Simulation summary

| Compound | Space group | Theory | Remark | Result |
|---|---|---|---|---|
| rock-salt PbS | - | r2SCAN meta-GGA | - | volume of the conventional unit cell 212.5 Å³; number of formula units Z 4 |
| Sr₂Rh₃Sb | P6₃/mmc | r2SCAN meta-GGA | - | unit-cell volume (Z = 2) 245.3 Å³ |
| WMoS2Se2 | P3m1 | GFN1-xTB (tight binding) | - | unit cell volume 108.7 Å³; number of formula units Z 1 |
| C₂H₆Br₅SeTa | Cmc2₁ | PET-MAD-S 1.6+D3(BJ) (machine-learned potential) | - | unit cell volume (Z = 4) 1191 Å³ |
| BaFCl | P6̄m2 | DFT-LDA | - | unit-cell volume 68.89 Å³; number of formula units Z 1 |
| MnCo | Pm3̄m | DFT (PBEsol) | - | cell volume V (2 atoms) 22.16 Å³ |
| W2TiVO8 | Pmmm | r2SCAN meta-GGA | doubtful | unit-cell volume (12 atoms) 127.4 Å³ |
| BaSrCa₂O₂Te₂ | P3m1 | CHGNet 0.3.0 (machine-learned potential) | - | unit cell volume 239.7 Å³; number of formula units Z 1; volume per atom 29.96 Å³ |
| ZnCdSe₂ | Cmmm | AM05 | - | unit-cell volume 429.2 Å³; number of formula units Z 4 |
| FeB₄ | Pnnm | r2SCAN meta-GGA | - | unit-cell volume (10 atoms) 71.18 Å³ |
| SiNH₆F | R3m | PBEsol+D3 | - | volume of the conventional unit cell (hexagonal axes) 255.8 Å³; number of atoms in the cell 27; volume per atom 9.475 Å³ |
| MgLi₂SnS₄ | I4̄2m | DFT (PBEsol) | - | unit cell volume 347.6 Å³; number of atoms in the cell 16 |